compound; space group; functional; result
orthorhombic ytterbium chloride YbCl2; No. 61; r2SCAN; "conventional cell volume 595.9 Å³; number of formula units Z 8; volume per atom 24.83 Å³"
tetragonal zirconium palladium hydride Zr2PdH2; No. 139; LDA; volume of the unit cell (10 atoms) 122.7 Å³
orthorhombic TaIn2AsO8; No. 65; AM05; cell volume V (24 atoms) 282.0 Å³
Sr5Sn3; I4/mcm; r2SCAN; cell volume V (Z = 4) 1218 Å³
tetragonal Zr-Sc-Ru-Pt compound Zr5ScRu2Pt4; No. 107; PBEsol; volume of the unit cell (24 atoms) 422.5 Å³
double perovskite ReFeMn2O6; -; r2SCAN; "cell volume V (Z = 2) 208.6 Å³; volume per atom 10.43 Å³"
tetragonal B2Te5; No. 87; r2SCAN; "volume of the unit cell 385.2 Å³; number of atoms in the cell 14"
monoclinic SnMoS2Se2; No. 12; vdW-DF3-opt2; volume of the conventional unit cell (Z = 2) 263.4 Å³
cubic Sc-Mg-Au-Hg compound ScMgAuHg; No. 216; r2SCAN; conventional cell volume (16 atoms) 309.8 Å³
orthorhombic Pb2Ge3Si3; No. 38; HSE06; "unit cell volume 409.5 Å³; number of formula units Z 2"
rhombohedral ordered CdSe0.6Te0.4; No. 160; PBEsol; "cell volume (hexagonal axes, 30 atoms) 913.8 Å³; volume per atom 30.46 Å³"
Sr4SnTe5; P-3m1; r2SCAN+rVV10; cell volume V (10 atoms) 362.9 Å³